First-principles data

Within r2SCAN, Ge₅SiC₂ (space group Pm, No. 6) is found to have a conventional cell volume (8 atoms) of 137.0 Å³.